BaAu₂SiS₄ (#23), free carriers (electrons) by r2SCAN + SOC => highest power factor over relaxation time (with a coefficient of at least 100 microvolt per K, 600 K) 6.7 ×10¹⁰ W/(m K² s), highest power factor over relaxation time (with a coefficient of at least 100 microvolt per K, 900 K) 14 ×10¹⁰ W/(m K² s)
In₂GeS₄ (#12), p-type conduction by HSE06 + SOC => highest power factor over relaxation time (300 K) 16 ×10¹⁰ W/(m K² s), highest power factor over relaxation time (600 K) 40 ×10¹⁰ W/(m K² s), highest power factor over relaxation time (900 K) 65 ×10¹⁰ W/(m K² s)
Mg₂(BO₃)F (#62), p-type conduction by HSE06 + SOC (remark: The holes are so heavy that they may hop rather than move in bands, which the calculation assumes) => highest power factor over relaxation time (300 K) 16 ×10¹⁰ W/(m K² s), highest power factor over relaxation time (600 K) 15 ×10¹⁰ W/(m K² s), highest power factor over relaxation time (900 K) 14 ×10¹⁰ W/(m K² s)
Y₂BeO₄ (#62), p-type conduction by HSE06 + SOC => highest power factor over relaxation time (300 K) 7.5 ×10¹⁰ W/(m K² s), highest power factor over relaxation time (900 K) 20 ×10¹⁰ W/(m K² s)
Li8N2Se (I41md), holes by HSE06 + SOC => highest power factor over relaxation time (300 K) 18 ×10¹⁰ W/(m K² s), highest power factor over relaxation time (600 K) 26 ×10¹⁰ W/(m K² s), highest power factor over relaxation time (900 K) 27 ×10¹⁰ W/(m K² s)
Hg₂CdTe₂Se (#36), p-type conduction by HSE06 + SOC => highest power factor over relaxation time (300 K) 4.4 ×10¹⁰ W/(m K² s), highest power factor over relaxation time (600 K) 13 ×10¹⁰ W/(m K² s), highest power factor over relaxation time (900 K) 22 ×10¹⁰ W/(m K² s)
Ag₂S (#19), free carriers (electrons) by HSE06 + SOC => highest power factor over relaxation time (300 K) 2.3 ×10¹⁰ W/(m K² s), highest power factor over relaxation time (600 K) 4.6 ×10¹⁰ W/(m K² s), highest power factor over relaxation time (900 K) 7.2 ×10¹⁰ W/(m K² s)
Sr4HfO6 (R-3c), holes by r2SCAN + SOC (remark: The holes are so heavy that they may hop rather than move in bands, which the calculation assumes) => highest power factor over relaxation time (300 K) 11 ×10¹⁰ W/(m K² s), highest power factor over relaxation time (600 K) 15 ×10¹⁰ W/(m K² s), highest power factor over relaxation time (900 K) 16 ×10¹⁰ W/(m K² s)
Ca₅Ge₂N₆ (#15), p-type conduction by r2SCAN + SOC => highest power factor over relaxation time (300 K) 8.8 ×10¹⁰ W/(m K² s), highest power factor over relaxation time (600 K) 15 ×10¹⁰ W/(m K² s), highest power factor over relaxation time (900 K) 17 ×10¹⁰ W/(m K² s)
Sn₃(PO₄)F₃ (#146), p-type conduction by HSE06 + SOC => highest power factor over relaxation time (300 K) 21 ×10¹⁰ W/(m K² s), highest power factor over relaxation time (600 K) 32 ×10¹⁰ W/(m K² s), highest power factor over relaxation time (900 K) 36 ×10¹⁰ W/(m K² s)
BaZnCl₄ (#60), free carriers (electrons) by HSE06 + SOC => highest power factor over relaxation time (300 K) 5.0 ×10¹⁰ W/(m K² s), highest power factor over relaxation time (600 K) 10 ×10¹⁰ W/(m K² s), highest power factor over relaxation time (900 K) 15 ×10¹⁰ W/(m K² s)
Tl₂CdSnTe₄ (#121), free carriers (electrons) by HSE06 + SOC => highest power factor over relaxation time (300 K) 12 ×10¹⁰ W/(m K² s), highest power factor over relaxation time (600 K) 31 ×10¹⁰ W/(m K² s), highest power factor over relaxation time (900 K) 49 ×10¹⁰ W/(m K² s)
Cd₄SiS₆ (#9), free carriers (electrons) by r2SCAN + SOC => highest power factor over relaxation time (300 K) 1.9 ×10¹⁰ W/(m K² s), highest power factor over relaxation time (600 K) 5.2 ×10¹⁰ W/(m K² s), highest power factor over relaxation time (900 K) 9.5 ×10¹⁰ W/(m K² s)
Y3Ag3SnS8 (R-3m), electrons by HSE06 + SOC => highest power factor over relaxation time (with a coefficient of at least 100 microvolt per K, 300 K) 4.6 ×10¹⁰ W/(m K² s)
AlSb (P42/mnm), electrons by r2SCAN + SOC (remark: The undoped crystal's own electrons and holes change the coefficient by 10 μV/K or more up to 10¹⁸ per cm³ at 900 K, and the second set's often at heavier doping and lower temperature too. Those values hang on the gap, and on giving electrons and holes the same relaxation time. r2SCAN usually makes a gap too narrow. HSE06 gives these bands a gap of 1.12 eV) => highest power factor over relaxation time (with a coefficient of at least 100 microvolt per K, 300 K) 4.4 ×10¹⁰ W/(m K² s), highest power factor over relaxation time (with a coefficient of at least 100 microvolt per K, 600 K) 27 ×10¹⁰ W/(m K² s)
CuCd₂GaSe₄ (#121), free carriers (electrons) by r2SCAN + SOC (remark: The undoped crystal's own electrons and holes change the coefficient by 10 μV/K or more up to 10¹⁸ per cm³ at 900 K, and the second set's often at heavier doping and lower temperature too. Those values hang on the gap, and on giving electrons and holes the same relaxation time. r2SCAN usually makes a gap too narrow. HSE06 gives these bands a gap of 1.29 eV) => highest power factor over relaxation time (300 K) 1.1 ×10¹⁰ W/(m K² s), highest power factor over relaxation time (600 K) 3.0 ×10¹⁰ W/(m K² s), highest power factor over relaxation time (900 K) 5.5 ×10¹⁰ W/(m K² s)
SrAlGeF (#129), p-type conduction by r2SCAN + SOC (remark: The undoped crystal's own electrons and holes change the coefficient by 10 μV/K or more up to 10²⁰ per cm³ at 300 K, up to 10²⁰ at 600 K and up to 10²¹ at 900 K, and the second set's often at heavier doping and lower temperature too. Those values hang on the overlap, and on giving electrons and holes the same relaxation time. r2SCAN can close a real gap. HSE06 gives these bands no gap) => highest power factor over relaxation time (300 K) 19 ×10¹⁰ W/(m K² s), highest power factor over relaxation time (600 K) 39 ×10¹⁰ W/(m K² s), highest power factor over relaxation time (900 K) 54 ×10¹⁰ W/(m K² s)
ordered Ga₁.₅Al₀.₅O₃ (#2), free carriers (electrons) by r2SCAN + SOC => highest power factor over relaxation time (300 K) 2.3 ×10¹⁰ W/(m K² s), highest power factor over relaxation time (600 K) 6.3 ×10¹⁰ W/(m K² s), highest power factor over relaxation time (900 K) 11 ×10¹⁰ W/(m K² s)
PbSnTe₂ (#123), p-type conduction by r2SCAN + SOC (remark: The undoped crystal's own electrons and holes change the coefficient by 10 μV/K or more up to 10¹⁹ per cm³ at 300 K, up to 10¹⁹ at 600 K and up to 10²⁰ at 900 K, and the second set's often at heavier doping and lower temperature too. Those values hang on the gap, and on giving electrons and holes the same relaxation time. r2SCAN usually makes a gap too narrow. HSE06 gives these bands a gap of 0.04 eV) => highest power factor over relaxation time (300 K) 44 ×10¹⁰ W/(m K² s), highest power factor over relaxation time (600 K) 91 ×10¹⁰ W/(m K² s), highest power factor over relaxation time (900 K) 130 ×10¹⁰ W/(m K² s)
Ba6TeSe2S3 (C2/m), electrons by HSE06 + SOC => highest power factor over relaxation time (300 K) 10 ×10¹⁰ W/(m K² s), highest power factor over relaxation time (600 K) 28 ×10¹⁰ W/(m K² s), highest power factor over relaxation time (900 K) 48 ×10¹⁰ W/(m K² s)
CuZnGaSe3 (Cm), electrons by r2SCAN + SOC (remark: The undoped crystal's own electrons and holes change the coefficient by 10 μV/K or more up to 10¹⁸ per cm³ at 600 K and up to 10¹⁸ at 900 K, and the second set's often at heavier doping and lower temperature too. Those values hang on the gap, and on giving electrons and holes the same relaxation time. r2SCAN usually makes a gap too narrow. HSE06 gives these bands a gap of 1.17 eV) => highest power factor over relaxation time (300 K) 1.3 ×10¹⁰ W/(m K² s), highest power factor over relaxation time (600 K) 6.5 ×10¹⁰ W/(m K² s), highest power factor over relaxation time (900 K) 16 ×10¹⁰ W/(m K² s)
Pb4ZrTi3O12 (I4mm), holes by r2SCAN + SOC => highest power factor over relaxation time (300 K) 7.0 ×10¹⁰ W/(m K² s), highest power factor over relaxation time (600 K) 18 ×10¹⁰ W/(m K² s), highest power factor over relaxation time (900 K) 32 ×10¹⁰ W/(m K² s)
BaSrInNbO6 (F-43m), electrons by r2SCAN + SOC => highest power factor over relaxation time (300 K) 29 ×10¹⁰ W/(m K² s), highest power factor over relaxation time (600 K) 40 ×10¹⁰ W/(m K² s), highest power factor over relaxation time (900 K) 43 ×10¹⁰ W/(m K² s)
SiP₂O₇ (#14), free carriers (electrons) by HSE06 + SOC => highest power factor over relaxation time (300 K) 2.9 ×10¹⁰ W/(m K² s), highest power factor over relaxation time (600 K) 8.1 ×10¹⁰ W/(m K² s), highest power factor over relaxation time (900 K) 15 ×10¹⁰ W/(m K² s)